Calculated properties

We ran r²SCAN on Ca2PdAuP2 (#187) and found that its cell volume V is 122.2 Å³ and its number of formula units Z is 1.

When Cs2Sb3As3Te (#2) is calculated with r²SCAN+rVV10, the cell volume V is 1417 Å³, the number of atoms in the cell is 36 and the volume per atom is 39.35 Å³.

We ran r²SCAN on Cs2AgAuSe2 (#187) and found that its cell volume V (6 atoms) is 193.8 Å³ and its volume per atom is 32.30 Å³.

When BaSI (#71) is calculated with PET-MAD-S 1.6 (machine-learned potential), the cell volume V (12 atoms) is 480.5 Å³.

When Tl2SCl4IBr (#107) is calculated with HSE06, the cell volume V is 545.2 Å³, the number of formula units Z is 2 and the volume per atom is 30.29 Å³.

When Mn2Co2CuSb2 (#115) is calculated with r²SCAN, the cell volume V is 109.7 Å³ and the number of formula units Z is 1.

We ran r²SCAN on MgCl2 (#136) and found that its cell volume V is 131.4 Å³ and its number of atoms in the cell is 6.

When Cs2PtTe2 (#71) is calculated with r²SCAN+rVV10, the cell volume V is 374.6 Å³, the number of formula units Z is 2 and the volume per atom is 37.46 Å³.

When RhCoP (#129) is calculated with SevenNet-l3i5 (machine-learned potential), the cell volume V is 72.58 Å³ and the number of formula units Z is 2.

We ran MACE-MPA-0 (machine-learned potential) on Ta3CrC2 (#194) and found that its cell volume V is 156.1 Å³ and its number of formula units Z is 2.

When TaRh2Ga (P4/mmm) is calculated with r²SCAN, the cell volume V (Z = 1) is 58.11 Å³.

We ran SevenNet-l3i5 (machine-learned potential) on Pt2Sb (P4/nmm) and found that its cell volume V is 112.5 Å³ and its number of atoms in the cell is 6.